Simulation summary

1. InMn4NiSe8 (F-43m): vdW-DF2 (remark: doubtful) unit cell volume (56 atoms) 1347 Å³
2. orthorhombic In$_4$NAs$_3$ (Pmm2, no. 25): HSEsol unit cell volume 190.8 Å³, number of atoms in the cell 8, volume per atom 23.85 Å³
3. monoclinic Fe$_2$Co$_3$Al (C2/m, no. 12): PET-OMat-S (machine-learned potential) unit cell volume 138.7 Å³, number of atoms in the cell 12, volume per atom 11.56 Å³
4. AgCd2GaTe4 (Pm): LAK unit cell volume 284.9 Å³, number of atoms in the cell 8
5. orthorhombic Y$_2$Cu$_3$Al$_5$ (Ibam, no. 72): DFT (r2SCAN) unit cell volume (Z = 4) 700.8 Å³
6. YScCuIn (F-43m): TPSS unit cell volume (Z = 4) 348.7 Å³, volume per atom 21.79 Å³
7. monoclinic CoCu (C2/m, no. 12): MEAM (force field) unit cell volume 93.02 Å³, number of atoms in the cell 8
8. Cu3SbSe4 (Pmn21): r²SCANh unit cell volume 360.6 Å³, number of formula units Z 2, volume per atom 22.54 Å³
9. Rh3CuAl2 (P4/mmm): MACE-MPA-0 (machine-learned potential) unit cell volume (Z = 1) 80.33 Å³
10. A15 Nb$_3$Al: DFT-PBEsol unit cell volume 135.7 Å³, number of atoms in the cell 8
11. rhombohedral RuNiSi$_4$ (R$\bar{3}$m, no. 166): SCAN unit cell volume (hexagonal axes, Z = 3) 248.3 Å³
12. monoclinic TaNbP$_2$ (Cm, no. 8): DFT-PBEsol unit cell volume 372.6 Å³, number of atoms in the cell 24
13. monoclinic GeOSe (C2, no. 5): r²SCAN+rVV10 unit cell volume 265.1 Å³, number of atoms in the cell 12
14. monoclinic RuPo$_2$ (C2/m, no. 12): r²SCAN+rVV10 unit cell volume (Z = 6) 472.7 Å³
15. Sr2PtO4 (Cmmm): DFT-PBEsol unit cell volume 231.4 Å³, number of atoms in the cell 14
16. monoclinic CuFe$_2$Se$_4$ (C2/m, no. 12): DFT (r2SCAN) (remark: doubtful) unit cell volume (Z = 2) 256.3 Å³
17. layered perovskite Sr$_2$MoO$_4$ (I4/mmm, no. 139): DFT-PBEsol unit cell volume 193.4 Å³, number of formula units Z 2
18. orthorhombic Ba$_3$ZnIn$_4$ (Pmmn, no. 59): DFT (r2SCAN) unit cell volume 557.6 Å³, number of atoms in the cell 16
19. monoclinic In$_4$NPAs$_2$ (Pm, no. 6): PBEsol+D3 unit cell volume 190.4 Å³, number of formula units Z 1
20. monoclinic SnSi$_2$O$_6$ (C2, no. 5): DFT (r2SCAN) unit cell volume 252.4 Å³, number of formula units Z 2, volume per atom 14.02 Å³
21. tetragonal Ba$_2$NiRh$_3$Sn$_4$ (P$\bar{4}$m2, no. 115): DFT (r2SCAN) unit cell volume (Z = 1) 232.1 Å³
22. rhombohedral ZnPb$_4$Se$_4$S$_4$ (R3m, no. 160): DFT-PBE unit cell volume (hexagonal axes, 39 atoms) 1105 Å³
23. tetragonal ZrAuCu (I4mm, no. 107): SevenNet-0 (machine-learned potential) unit cell volume (6 atoms) 104.0 Å³
24. Mg4 S1 Se6 Te1 Zn4 (Cm, #8): SevenNet-0 (machine-learned potential) unit cell volume 817.1 Å³, number of formula units Z 2